| Crystal | Space group | Functional | Remark | Result |
|---|---|---|---|---|
| SiC | P63/mmc | non-SCC DFTB (tight binding) | - | cell volume V 46.02 Å³; number of formula units Z 2 |
| monoclinic Be2BrCl5Cs2 | Cm | r2SCAN | - | volume of the conventional unit cell (20 atoms) 592.1 Å³ |
| rhombohedral MoSTe | R3m | PBE+D3(BJ) | - | volume of the unit cell (hexagonal axes) 183.4 Å³; number of atoms in the cell 9 |
| 211 MAX phase AlCZr2 | - | r2SCAN | - | cell volume V 139.1 Å³; number of atoms in the cell 8; volume per atom 17.39 Å³ |
| tetragonal In4La3Sc | P4/mmm | r2SCAN | - | volume of the unit cell 229.1 Å³; number of formula units Z 1 |
| orthorhombic BaMg3O4 | Cmmm | PBEsol | - | unit cell volume (16 atoms) 196.4 Å³; volume per atom 12.28 Å³ |
| rhombohedral Ba4MgTe5 | R-3m | r²SCAN+D3(BJ) | - | unit cell volume (hexagonal axes, 30 atoms) 1181 Å³ |
| tetragonal C3Ta2V | P4/nmm | PBEsol | - | volume of the unit cell 124.1 Å³; number of formula units Z 2; volume per atom 10.34 Å³ |
| monoclinic Nb2ReWZr2 | C2/m | PBEsol | - | conventional cell volume (12 atoms) 222.8 Å³; volume per atom 18.57 Å³ |
| trigonal Be5Si3 | P3m1 | PBEsol | - | unit cell volume 104.2 Å³; number of atoms in the cell 8 |
| AlVNb2O8 | Cm | HSE06 | - | volume of the conventional unit cell (Z = 2) 292.5 Å³ |
| AuCu5 | P4/mmm | SG4 | - | unit-cell volume 74.41 Å³; number of atoms in the cell 6 |
| hexagonal Mo3Re2W3Zr4 | P-6m2 | r2SCAN | - | volume of the conventional unit cell 217.8 Å³; number of atoms in the cell 12 |
| hexagonal La2O2S | - | PBEsol | - | volume of the unit cell (Z = 1) 96.10 Å³; volume per atom 19.22 Å³ |
| Na2TiF6 | P-62m | r2SCAN | - | volume of the unit cell (9 atoms) 93.14 Å³ |
| tetragonal Ga2MgS4 | I-42m | r²SCAN+rVV10 | - | unit cell volume (14 atoms) 302.5 Å³ |
| orthorhombic B2FeNi | Amm2 | MACE-MPA-0 (machine-learned potential) | - | cell volume V (8 atoms) 62.62 Å³ |
| MnFePtPd9 | P3m1 | PBEsol | - | unit cell volume 172.1 Å³; number of formula units Z 1 |
| monoclinic AsBiSb2Sc4 | P2/m | HSE06 | - | cell volume V 195.3 Å³; number of atoms in the cell 8 |
| rhombohedral Au6BaGe | R-3m | PBEsol | - | volume of the unit cell (hexagonal axes, 24 atoms) 529.3 Å³; volume per atom 22.06 Å³ |
| monoclinic C5Ca2Mn2N10Zn | C2/m | r²SCANh | - | cell volume V 495.6 Å³; number of atoms in the cell 40 |
| monoclinic Al2Te3 | Cc | r²SCAN+rVV10 | - | volume of the unit cell (Z = 4) 634.6 Å³ |
| cubic IrLiPtZr | F-43m | r2SCAN | - | unit-cell volume (Z = 4) 251.5 Å³ |
| tetragonal CoCr6MnSn4 | I4mm | PBEsol | doubtful | unit cell volume (Z = 2) 334.6 Å³ |
| CsTlSiSe2S | C2/m | r²SCAN+rVV10 | - | volume of the conventional unit cell 761.5 Å³; number of formula units Z 4 |
| ZnGeN2 | R3m | PBE | - | unit cell volume (hexagonal axes, 12 atoms) 143.5 Å³ |
| hexagonal Nb3S6TeTl2 | P-62m | r2SCAN | - | volume of the unit cell 270.5 Å³; number of atoms in the cell 12; volume per atom 22.54 Å³ |
| TaTiPd2 | P4mm | vdW-DF3-opt1 | - | volume of the conventional unit cell 63.08 Å³; number of formula units Z 1 |
| MnRuP | P-62m | PBE | - | unit cell volume 118.8 Å³; number of formula units Z 3 |
| cubic AlSb | F-43m | PW91 | - | cell volume (8 atoms) 244.4 Å³ |
| tetragonal PbPd2Y2 | P4/mbm | PBEsol | - | unit cell volume 217.9 Å³; number of atoms in the cell 10; volume per atom 21.79 Å³ |
| rhombohedral C3Hf2Mo2 | R3m | MACE-MPA-0 (machine-learned potential) | - | volume of the unit cell (hexagonal axes) 262.8 Å³; number of atoms in the cell 21 |